DFT results

crystal & space group & case & method & remark & result \\
\hline
alpha-GaN & - & $\mathrm{Mg_{Ga}}$-$\mathrm{V_{Ga}}$ complex & HSE06 & the host may rearrange around Mg_Ga–v_Ga(0); Mg_Ga–v_Ga can rearrange into a lower defect & binding energy (positive if they attract) (between neutral defects) 1.12 eV \\
m-HfO$_2$ & - & $\mathrm{Lu_{Hf}}$-$\mathrm{N_{O}}$ complex & PBE0 & the host may rearrange around Lu_Hf–N_O(+1) & binding energy (positive if they attract) (Lu_Hf(-1) + N_O(+2) → Lu_Hf–N_O(+1)) 0.61 eV \\
rutile GeO$_2$ & #136 & $\mathrm{Ga_{Ge}}$-$\mathrm{N_{O}}$ complex & PBE0 & Ga_Ge–N_O(+3) has rearranged away from the named sites; the host may rearrange around N_O(+4) & binding energy (positive if they attract) (Ga_Ge(-1) + N_O(+4) → Ga_Ge–N_O(+3)) 2.82 eV \\
monoclinic ZrO2 & P21/c & Mg on Zr's site next to Mg on Zr's site & HSE06 & - & binding energy (positive if they attract) (Fermi level at mid-gap) -0.60 eV; binding energy (positive if they attract) (Fermi level at the conduction band's bottom) -0.60 eV \\